With r²SCAN, we obtain for a H_i-In_Cd pair in CdTe a binding energy (positive if they attract) (In_Cd(+1) + H_i(+1) → In_Cd–H_i(+2)) of -0.37 eV and a binding energy (positive if they attract) (In_Cd(+1) + H_i(-1) → In_Cd–H_i(0)) of 0.75 eV.
Calculations on Ce3Pt3Bi4 in I-43d with r2SCAN+rVV10 yield a field gradient Vzz (Bi) of -36.8 ×10²¹ V/m², a field gradient's asymmetry (Bi) of 0.08, a quadrupole coupling size (Bi) of 376 MHz and a highest NQR line (Bi) of 62.6 MHz.
With r2SCAN+U, we obtain for KNi4(PO4)3 in Pnnm a formation energy of -2.08 eV per atom.
Calculations on Ba2FeRuO6 in Fm-3m with r2SCAN+U (remark: without LO-TO splitting) yield a highest zone-center phonon frequency of 712 cm⁻¹.